According to PET-OMat-S (machine-learned potential), orthorhombic UWC₂ in Pnma, #62 has a unit cell volume (16 atoms) of 200.9 Å³ and a volume per atom of 12.56 Å³.
At the DFT (PBEsol) level, trigonal Sn₃Ge₂Si in P3m1, #156 shows a cell volume of 336.9 Å³ and a number of atoms in the cell of 12.